Calculated properties

According to HSE06, LuInO3 in P63cm, No. 185 has a lattice thermal conductivity along a at 300 K by the Boltzmann equation in HSE06 of 8.39 W/(m K), a lattice thermal conductivity along b at 300 K by the Boltzmann equation in HSE06 of 8.39 W/(m K), a lattice thermal conductivity along c at 300 K by the Boltzmann equation in HSE06 of 9.62 W/(m K), a free path beyond which half of the heat is carried at 300 K by the Boltzmann equation in HSE06 of 96.2 nm, a mean lattice thermal conductivity with one isotope of each element at 300 K by the Boltzmann equation in HSE06 of 8.81 W/(m K) and a share of the heat-carrying phonons' scattering that is by four-phonon collisions at 300 K by the Boltzmann equation in HSE06 of 4.0 %.
According to HSE06, ThMgAsN in P3m1 has a lattice thermal conductivity along a at 300 K by the Boltzmann equation in HSE06 of 11.57 W/(m K), a lattice thermal conductivity along b at 300 K by the Boltzmann equation in HSE06 of 11.57 W/(m K), a lattice thermal conductivity along c at 300 K by the Boltzmann equation in HSE06 of 7.89 W/(m K), a free path beyond which half of the heat is carried at 300 K by the Boltzmann equation in HSE06 of 47.4 nm, a mean lattice thermal conductivity with one isotope of each element at 300 K by the Boltzmann equation in HSE06 of 10.38 W/(m K) and a share of the heat-carrying phonons' scattering that is by four-phonon collisions at 300 K by the Boltzmann equation in HSE06 of 4.8 %.
According to HSE06, perovskite lanthanum lutetium oxide has a lattice thermal conductivity along a at 300 K by the Boltzmann equation in HSE06 of 2.43 W/(m K), a lattice thermal conductivity along b at 300 K by the Boltzmann equation in HSE06 of 2.32 W/(m K), a lattice thermal conductivity along c at 300 K by the Boltzmann equation in HSE06 of 2.25 W/(m K), a free path beyond which half of the heat is carried at 300 K by the Boltzmann equation in HSE06 of 28.3 nm, a mean lattice thermal conductivity with one isotope of each element at 300 K by the Boltzmann equation in HSE06 of 2.34 W/(m K) and a share of the heat-carrying phonons' scattering that is by four-phonon collisions at 300 K by the Boltzmann equation in HSE06 of 22.0 %.